Calculated properties

## IrCu8 [I4/mmm]
PET-MAD-S 1.6 (machine-learned potential) results
remark: without LO-TO splitting
top optical phonon: 232 cm-1

## TmN [Fm3̄m]
DFT-r2SCAN results
remark: without LO-TO splitting
top optical phonon: 205 cm-1

## ordered Hg₀.₂₅Zn₀.₇₅Se [P4̄m2]
DFT-PBEsol results
remark: without LO-TO splitting
top optical phonon: 229 cm-1

## Pt₂AgAu [P2/m]
PET-MAD-S 1.6 (machine-learned potential) results
remark: without LO-TO splitting
top optical phonon: 199 cm-1

## SrAg₂GeSeS₃ [P1]
DFT-r2SCAN results
remark: without LO-TO splitting
top optical phonon: 385 cm-1

## FeGa [Pm-3m]
SevenNet-0 (machine-learned potential) results
remark: without LO-TO splitting
top optical phonon: 159 cm-1

## Ga₅NP₄ [Imm2]
PET-MAD-S 1.6 (machine-learned potential) results
remark: without LO-TO splitting
top optical phonon: 567 cm-1

## Ba₂HfTiRh₂Sb₄ [C222]
PET-OMAD-S (machine-learned potential) results
remark: without LO-TO splitting
top optical phonon: 279 cm-1

## HfZr₂TiO₈ [Pm], +2% (001) biaxial strain
DFT-PBEsol results
remark: without LO-TO splitting
top optical phonon: 948 cm-1

## SbNO [Cc], -0.5% biaxial strain in the (001) plane
DFT-r2SCAN results
remark: without LO-TO splitting
top optical phonon: 884 cm-1

## SrGeF₆ [Fm3̄m], -1.2% (111) biaxial strain
DFT-r2SCAN results
remark: without LO-TO splitting
top optical phonon: 664 cm-1

## FeAg₂Cu [P4/mmm]
DFT-PBEsol results
remark: without LO-TO splitting
top optical phonon: 226 cm-1

## BaGa₂Se₂S₂ [Cccm]
r²SCAN+rVV10 results
remark: without LO-TO splitting
top optical phonon: 371 cm-1

## langasite Ba₃Fe₃NbSi₂O₁₄
r²SCAN+U results
remark: without LO-TO splitting
top optical phonon: 988 cm-1

## Li₄AgAu₃Se₄ [C2/m]
DFT-r2SCAN results
remark: doubtful: it relaxed to a cell whose proportions differ from the given one's by over 8%; without LO-TO splitting
top optical phonon: 377 cm-1

## half-Heusler ThRhSb
r²SCAN+rVV10 results
remark: without LO-TO splitting
top optical phonon: 152 cm-1